Computed values

When tetragonal ordered Ba0.5Sr0.5WO4 (I-4) is calculated with GGA-PBEsol, the volume of the conventional unit cell is 371.9 Å³ and the number of atoms in the cell is 24.
We ran PBE+D3(BJ) on monoclinic HfZr2TaSe8 (C2/m) and found that its volume of the conventional unit cell is 558.5 Å³ and its number of atoms in the cell is 24.
We ran r2SCAN+rVV10 on hexagonal Na3P (P63/mmc) and found that its volume of the conventional unit cell is 182.3 Å³ and its number of atoms in the cell is 8.
When orthorhombic Ta4IrAg3 (Pmmm) is calculated with r²SCAN, the volume of the conventional unit cell is 134.4 Å³ and the number of formula units Z is 1.
We ran r2SCAN+rVV10 on InBi (Fm-3m) and found that its volume of the conventional unit cell (Z = 4) is 240.6 Å³ and its volume per atom is 30.07 Å³.
We ran optB88-vdW on rhombohedral ordered HgSe0.75Te0.25 (R3m) and found that its volume of the conventional unit cell (hexagonal axes) is 769.4 Å³ and its number of atoms in the cell is 24.
When tetragonal Ca2PbSnTe4 (I4/mmm) is calculated with r2SCAN+rVV10, the volume of the conventional unit cell is 522.2 Å³ and the number of formula units Z is 2.
We ran PET-OMat-S (machine-learned potential) on tetragonal VFe2ScN (P4/mmm) and found that its volume of the conventional unit cell is 60.10 Å³, its number of formula units Z is 1 and its volume per atom is 12.02 Å³.
When trigonal MgCdZn4S6 (P3m1) is calculated with HSE, the volume of the conventional unit cell is 254.2 Å³, the number of formula units Z is 1 and the volume per atom is 21.19 Å³.
When Ca2Pd2Cu (Immm) is calculated with PET-OMAD-S (machine-learned potential), the volume of the conventional unit cell is 199.6 Å³, the number of atoms in the cell is 10 and the volume per atom is 19.96 Å³.
We ran GGA-PBE on orthorhombic BaMgTe2O7 (Ama2) and found that its volume of the conventional unit cell (44 atoms) is 649.1 Å³.
We ran MACE-MPA-0 (machine-learned potential) on orthorhombic TiNb6Ge (Amm2) and found that its volume of the conventional unit cell is 280.6 Å³ and its number of formula units Z is 2.
When orthorhombic WB (Pnma) is calculated with GGA-PBE, the volume of the conventional unit cell is 84.24 Å³ and the number of formula units Z is 4.
We ran GGA-PBEsol on rock-salt MnO (Fm-3m) (remark: not the ground state) and found that its volume of the conventional unit cell is 81.72 Å³, its number of atoms in the cell is 8 and its volume per atom is 10.21 Å³.
We ran r²SCAN on tetragonal Sr2MgIr3Sn4 (P-4m2) and found that its volume of the conventional unit cell is 231.4 Å³, its number of atoms in the cell is 10 and its volume per atom is 23.14 Å³.
When VMo2C2 (Cm) is calculated with r²SCAN, the volume of the conventional unit cell (30 atoms) is 334.5 Å³.
We ran GGA-PBE on cubic Lu4Mn7Ge6 (Im-3m) and found that its volume of the conventional unit cell (34 atoms) is 564.7 Å³ and its volume per atom is 16.61 Å³.
When tetragonal MnSnTe5 (I-4) is calculated with r2SCAN+rVV10, the volume of the conventional unit cell (14 atoms) is 468.9 Å³ and the volume per atom is 33.49 Å³.
We ran optB88-vdW on cubic SrAgRhH6 (F-43m) and found that its volume of the conventional unit cell (Z = 4) is 388.2 Å³.
When trigonal Ge5Si7 (P3m1) is calculated with GGA-PBE, the volume of the conventional unit cell is 260.5 Å³ and the number of atoms in the cell is 12.
When monoclinic MgSbSe2I (C2/m) is calculated with HSE, the volume of the conventional unit cell (20 atoms) is 562.6 Å³.
When monoclinic Al5Co2MnPtAu (Pm) is calculated with PET-OMat-S (machine-learned potential), the volume of the conventional unit cell is 134.5 Å³ and the number of formula units Z is 1.
When orthorhombic Ba2PdPt2B2 (Cmcm) is calculated with r²SCAN, the volume of the conventional unit cell (28 atoms) is 524.4 Å³ and the volume per atom is 18.73 Å³.
We ran r2SCAN+rVV10 on monoclinic C5H5CoN2S2 (P21/c) and found that its volume of the conventional unit cell is 693.0 Å³ and its number of atoms in the cell is 60.